Formula; Space group; Method; Remark; Result
Ba2GeO3; P21/c; r²SCAN+rVV10; -; "crystal density 5.80 g cm⁻³; decomposition energy (negative if stable) 1 meV atom⁻¹; crystal binding energy relative to isolated atoms 5.44 eV atom⁻¹"
ordered Hg0.4Zn0.6Se; Imm2; r²SCAN+rVV10; -; "crystal density 6.64 g cm⁻³; decomposition energy (negative if stable) 19 meV atom⁻¹; crystal binding energy relative to isolated atoms 2.58 eV atom⁻¹"
ZrV3N4; Cmmm; DFT-PBEsol; -; "crystal density 6.670 g cm⁻³; mean nearest-neighbor separation 2.070 Å; unit-cell edge length a 5.932 Å; cell length b 8.428 Å; c-axis lattice parameter 2.989 Å; average nearest-neighbor distance at the 6-coordinate V site 2.083 Å"
calcium zirconium selenide (CaZrSe3); P63/mmc; r²SCAN+rVV10; -; crystal density 4.60 g cm⁻³
Hf3GeSi; Cmmm; DFT-r2SCAN; -; "crystal density 11.52 g cm⁻³; crystal binding energy relative to isolated atoms 6.33 eV atom⁻¹; density of states at the Fermi level 0.619 per eV per atom"
ReCoIn; I4mm; DFT-PBEsol; -; "crystal density 13.60 g cm⁻³; mean nearest-neighbor separation 2.569 Å; unit-cell edge length a 2.801 Å; c-axis lattice parameter 11.20 Å; average nearest-neighbor distance at the 4-coordinate Re site 2.466 Å"
Co0.55Fe0.21Zr0.14B0.1 glass; -; DFT-r2SCAN; a learned potential made the glass; "mass per unit volume 7.941 g cm⁻³; formation energy per atom (E_form) -0.037 eV atom⁻¹"
Zr2RuHg; P4/mmm; DFT-r2SCAN; -; "crystal density 10.34 g cm⁻³; mean nearest-neighbor separation 2.883 Å; unit-cell edge length a 3.233 Å; c-axis lattice parameter 7.437 Å; average nearest-neighbor distance at the 8-coordinate Hg site 3.089 Å"